| compound | symmetry | method | remark | result |
|---|---|---|---|---|
| SnPr2Ge2 | P4/mbm | DFT-PBEsol | another spin order may be lower | magnetic moment 4.55 μB per formula unit |
| PdRh2MgB | P4/mmm | DFT (r2SCAN) | - | total magnetic moment 0.67 μB/formula unit |
| FeBa4O5 | Cmcm | PBE+U | - | M_tot per f.u. 0.00 Bohr magnetons |
| Al4ZnNi | I4/mcm | DFT (r2SCAN) | - | total spin moment 0.00 μB per formula unit |
| InBiSe2 | C2/m | r²SCAN+rVV10 | - | total magnetic moment 0.00 μB per formula unit |
| TiCu4S4 | R3m | DFT-PBE | - | net magnetisation 0.00 μB per formula unit |
| CoNiBe3 | P4/mmm | DFT (r2SCAN) | - | net magnetic moment 0.00 μB/formula unit |
| Co6Ge2Si | P-62m | optPBE-vdW | another spin order may be lower | net magnetisation 5.43 μB per formula unit |
| IrTe2 | C2/m | DFT (r2SCAN) | - | total spin moment 0.00 μB/formula unit |
| Sn4NiDy | Cmmm | DFT (r2SCAN) | 4f moments left out | total magnetic moment 0.00 μB per formula unit |
| Co9S8 | Fm-3m | DFT (r2SCAN) | the magnetic order is undecided | magnetic moment per formula unit 0.00 μB |
| L12 FePt3 | Pm-3m | DFT (r2SCAN) | not the ground state | magnetic moment 4.80 μB per formula unit |